hexagonal Mg₃RuRh₂Ga₃ [P-62m] by r2SCAN meta-GGA (remark: metallic, and in good metals electrons carry most of the heat) => ratio of bulk to shear moduli (K/G) 2.51, P-wave velocity VP 5.13 km s⁻¹, sound velocity vT (shear mode) 2.62 km s⁻¹, vm 2.93 km s⁻¹, Debye temperature 350 K, κ_min 0.93 W/(m·K)
monoclinic SiPN₃ [P2₁] by r2SCAN meta-GGA => ratio of bulk to shear moduli (K/G) 1.26, P-wave velocity VP 10.1 km s⁻¹, sound velocity vT (shear mode) 6.24 km s⁻¹, vm 6.88 km s⁻¹, Debye temperature 916 K, κ_min 2.5 W/(m·K)
tetragonal Pr₂NiO₄ [I4/mmm] by r²SCAN+U => ratio of bulk to shear moduli (K/G) 2.01, P-wave velocity VP 6.18 km s⁻¹, sound velocity vT (shear mode) 3.38 km s⁻¹, vm 3.77 km s⁻¹, Debye temperature 475 K, κ_min 1.3 W/(m·K)
tetragonal GaSbO₄ [I4₁md] by r2SCAN meta-GGA => ratio of bulk to shear moduli (K/G) 1.94, P-wave velocity VP 7.42 km s⁻¹, sound velocity vT (shear mode) 4.10 km s⁻¹, vm 4.57 km s⁻¹, Debye temperature 616 K, κ_min 1.8 W/(m·K)
Ca4NiO6 [R-3c] by r²SCAN+U => ratio of bulk to shear moduli (K/G) 1.73, P-wave velocity VP 7.47 km s⁻¹, sound velocity vT (shear mode) 4.27 km s⁻¹, vm 4.74 km s⁻¹, Debye temperature 616 K, κ_min 1.7 W/(m·K)
tetragonal PrOBr [P4/nmm] by r2SCAN meta-GGA => ratio of bulk to shear moduli (K/G) 1.46, P-wave velocity VP 3.26 km s⁻¹, sound velocity vT (shear mode) 1.95 km s⁻¹, vm 2.16 km s⁻¹, Debye temperature 231 K, κ_min 0.51 W/(m·K)
trigonal BaAl₂GeSi [P3m1] by r2SCAN meta-GGA (remark: metallic, and in good metals electrons carry most of the heat) => ratio of bulk to shear moduli (K/G) 1.51, P-wave velocity VP 5.29 km s⁻¹, sound velocity vT (shear mode) 3.13 km s⁻¹, vm 3.47 km s⁻¹, Debye temperature 356 K, κ_min 0.76 W/(m·K)